Calculated properties

| Crystal | Symmetry | Theory | Result |
|---|---|---|---|
| BaMg2PdGa | P4/mmm | r2SCAN | V_zz at the Pd nucleus -4.10 ×10²¹ V/m²; asymmetry parameter η of the Pd EFG tensor 0.00 |
| PuMo2Si2C | P4/mmm | r2SCAN | V_zz at the C nucleus 2.79 ×10²¹ V/m²; asymmetry parameter η of the C EFG tensor 0.00 |
| Nd5Zr3Ni16As12 | P-62m, #189 | r2SCAN | V_zz at the Zr nucleus -4.39 ×10²¹ V/m²; asymmetry parameter η of the Zr EFG tensor 0.29; magnitude of C_Q(Zr) 18.7 MHz; maximum zirconium nuclear quadrupole resonance (NQR) frequency 5.52 MHz |
| KAg2ReBr8 | P-1 | r²SCAN+rVV10 | V_zz at the Re nucleus -8.48 ×10²¹ V/m²; asymmetry parameter η of the Re EFG tensor 0.98; magnitude of C_Q(Re) 398 MHz; maximum rhenium nuclear quadrupole resonance (NQR) frequency 105 MHz |
| Sr3Y3MgSe8 | R-3m, #166 | r²SCAN+rVV10 | V_zz at the Sr nucleus -2.27 ×10²¹ V/m²; asymmetry parameter η of the Sr EFG tensor 0.66; magnitude of C_Q(Sr) 16.8 MHz; maximum strontium nuclear quadrupole resonance (NQR) frequency 2.70 MHz; V_zz at the Y nucleus 2.53 ×10²¹ V/m²; asymmetry parameter η of the Y EFG tensor 0.57 |
| Ce2NiPdGe4 | Amm2, #38 | r2SCAN | V_zz at the Ni nucleus -1.50 ×10²¹ V/m²; asymmetry parameter η of the Ni EFG tensor 0.52; magnitude of C_Q(Ni) 5.86 MHz; maximum nickel nuclear quadrupole resonance (NQR) frequency 3.06 MHz; V_zz at the Pd nucleus -2.15 ×10²¹ V/m²; asymmetry parameter η of the Pd EFG tensor 0.20 |
| CsLiLa2O4 | Cmcm | r2SCAN | V_zz at the Cs nucleus 9.23 ×10²¹ V/m²; asymmetry parameter η of the Cs EFG tensor 0.47; magnitude of C_Q(Cs) 0.765 MHz; maximum cesium nuclear quadrupole resonance (NQR) frequency 0.160 MHz; V_zz at the Li nucleus 0.196 ×10²¹ V/m²; asymmetry parameter η of the Li EFG tensor 0.30 |
| RuIrZn6 | Pmm2, #25 | r2SCAN | V_zz at the Ru nucleus -2.15 ×10²¹ V/m²; magnitude of C_Q(Ru) 23.9 MHz; maximum ruthenium nuclear quadrupole resonance (NQR) frequency 6.67 MHz |
| MgPd2Al2 | P4/mbm | r2SCAN | V_zz at the Mg nucleus 0.50 ×10²¹ V/m²; asymmetry parameter η of the Mg EFG tensor 0.00; magnitude of C_Q(Mg) 2.38 MHz; maximum magnesium nuclear quadrupole resonance (NQR) frequency 0.715 MHz; V_zz at the Pd nucleus -8.31 ×10²¹ V/m²; asymmetry parameter η of the Pd EFG tensor 0.05 |
| RbK3(SeO3)2 | P-3, #147 | r2SCAN | V_zz at the O nucleus 13.6 ×10²¹ V/m²; asymmetry parameter η of the O EFG tensor 0.06; magnitude of C_Q(O) 8.40 MHz; maximum oxygen nuclear quadrupole resonance (NQR) frequency 2.52 MHz |
| CrIr3 | Pm-3m | r2SCAN | V_zz at the Cr nucleus 0.00 ×10²¹ V/m² |
| Rb2Cu2ThSe4 | C2/m, #12 | r²SCAN+rVV10 | V_zz at the Rb nucleus -2.73 ×10²¹ V/m²; asymmetry parameter η of the Rb EFG tensor 0.13; magnitude of C_Q(Rb) 8.82 MHz; maximum rubidium nuclear quadrupole resonance (NQR) frequency 4.42 MHz; V_zz at the Cu nucleus 1.42 ×10²¹ V/m²; asymmetry parameter η of the Cu EFG tensor 0.69 |
| Ba2RhP | Amm2, #38 | r²SCAN+rVV10 | V_zz at the Rh nucleus -19.9 ×10²¹ V/m²; asymmetry parameter η of the Rh EFG tensor 0.04; V_zz at the P nucleus -1.09 ×10²¹ V/m²; asymmetry parameter η of the P EFG tensor 0.41 |
| YCoGe | Pnma, #62 | r2SCAN | V_zz at the Y nucleus -3.94 ×10²¹ V/m²; asymmetry parameter η of the Y EFG tensor 0.65; V_zz at the Co nucleus -5.13 ×10²¹ V/m²; asymmetry parameter η of the Co EFG tensor 0.68; magnitude of C_Q(Co) 52.1 MHz; maximum cobalt nuclear quadrupole resonance (NQR) frequency 10.6 MHz |
| CaMg2Ag | Cmcm, #63 | r2SCAN | V_zz at the Ca nucleus 1.64 ×10²¹ V/m²; asymmetry parameter η of the Ca EFG tensor 0.40; magnitude of C_Q(Ca) 1.62 MHz; maximum calcium nuclear quadrupole resonance (NQR) frequency 0.341 MHz; V_zz at the Mg nucleus -0.75 ×10²¹ V/m²; asymmetry parameter η of the Mg EFG tensor 0.62 |
| FePdAu2 | P4/mmm | r2SCAN | V_zz at the Fe nucleus 7.35 ×10²¹ V/m²; asymmetry parameter η of the Fe EFG tensor 0.00; V_zz at the Pd nucleus 1.02 ×10²¹ V/m²; asymmetry parameter η of the Pd EFG tensor 0.00; magnitude of C_Q(Pd) 16.3 MHz; maximum palladium nuclear quadrupole resonance (NQR) frequency 4.88 MHz |
| Li2ZrWN4 | Pmn2_1, #31 | r2SCAN | V_zz at the Li nucleus 0.16 ×10²¹ V/m²; asymmetry parameter η of the Li EFG tensor 0.44; magnitude of C_Q(Li) 0.155 MHz; maximum lithium nuclear quadrupole resonance (NQR) frequency 0.080 MHz; V_zz at the Zr nucleus 4.07 ×10²¹ V/m²; asymmetry parameter η of the Zr EFG tensor 0.12 |
| LiCo8O16 | P1, #1 | r²SCAN+U | V_zz at the Li nucleus 0.072 ×10²¹ V/m²; asymmetry parameter η of the Li EFG tensor 0.71; magnitude of C_Q(Li) 0.069 MHz; maximum lithium nuclear quadrupole resonance (NQR) frequency 0.037 MHz |
| Nb3VMn2 | P4/mmm, #123 | r2SCAN | V_zz at the V nucleus 2.23 ×10²¹ V/m²; asymmetry parameter η of the V EFG tensor 0.00; magnitude of C_Q(V) 2.80 MHz; maximum vanadium nuclear quadrupole resonance (NQR) frequency 0.601 MHz; V_zz at the Mn nucleus -1.04 ×10²¹ V/m²; asymmetry parameter η of the Mn EFG tensor 0.00 |
| CeNi2Al5 | Immm, #71 | r2SCAN | V_zz at the Ni nucleus 1.93 ×10²¹ V/m²; asymmetry parameter η of the Ni EFG tensor 0.48; magnitude of C_Q(Ni) 7.57 MHz; maximum nickel nuclear quadrupole resonance (NQR) frequency 3.93 MHz |
| EuPuF6 | R-3m, #166 | r²SCAN+U | V_zz at the F nucleus 3.95 ×10²¹ V/m²; asymmetry parameter η of the F EFG tensor 0.06 |
| Mg30CoMnO32 | P4/mmm, #123 | r²SCAN+U | V_zz at the Co nucleus 10.6 ×10²¹ V/m²; asymmetry parameter η of the Co EFG tensor 0.42; magnitude of C_Q(Co) 107 MHz; maximum cobalt nuclear quadrupole resonance (NQR) frequency 22.6 MHz; V_zz at the Mn nucleus 0.066 ×10²¹ V/m²; asymmetry parameter η of the Mn EFG tensor 0.31 |
| MgCoO3 | Pnma | r²SCAN+U | V_zz at the Mg nucleus -1.52 ×10²¹ V/m²; asymmetry parameter η of the Mg EFG tensor 0.59; magnitude of C_Q(Mg) 7.33 MHz; maximum magnesium nuclear quadrupole resonance (NQR) frequency 2.07 MHz; V_zz at the Co nucleus -13.7 ×10²¹ V/m²; asymmetry parameter η of the Co EFG tensor 0.33 |
| MnNi9Ga2 | P4/mmm | r2SCAN | V_zz at the Mn nucleus -0.03 ×10²¹ V/m²; V_zz at the Ga nucleus -0.06 ×10²¹ V/m²; asymmetry parameter η of the Ga EFG tensor 0.00; magnitude of C_Q(Ga) 0.257 MHz; maximum gallium nuclear quadrupole resonance (NQR) frequency 0.129 MHz |